Within DFT-r2SCAN, rhombohedral Al2ZnAu4Mg [R-3m, #166] is found to have an interband part of Im ε(ω) at a photon energy of 3 eV of 5.8 and an interband part of Im ε(ω) at a photon energy of 5 eV of 2.7.
Within DFT-r2SCAN, tetragonal AgRh5Sc2B2 [P4/mbm, #127] is found to have an interband part of Im ε(ω) at a photon energy of 0.5 eV of 56, an interband part of Im ε(ω) at a photon energy of 0.75 eV of 25, an interband part of Im ε(ω) at a photon energy of 1 eV of 15, an interband part of Im ε(ω) at a photon energy of 1.25 eV of 23, an interband part of Im ε(ω) at a photon energy of 1.5 eV of 33 and an interband part of Im ε(ω) at a photon energy of 2 eV of 22.
Within DFT-r2SCAN, monoclinic Y4SiAsSe2 [P2/m, #10] is found to have an interband part of Im ε(ω) at a photon energy of 0.5 eV of 1.2, an interband part of Im ε(ω) at a photon energy of 0.75 eV of 0.44, an interband part of Im ε(ω) at a photon energy of 1 eV of 0.97, an interband part of Im ε(ω) at a photon energy of 1.25 eV of 2.5, an interband part of Im ε(ω) at a photon energy of 1.5 eV of 5.5 and an interband part of Im ε(ω) at a photon energy of 2 eV of 7.8.
tetragonal Sc2La2Sb2P [I4/mmm, #139] was studied in r2SCAN+rVV10, where its interband part of Im ε(ω) at a photon energy of 3 eV equals 11 and its interband part of Im ε(ω) at a photon energy of 5 eV equals 9.5.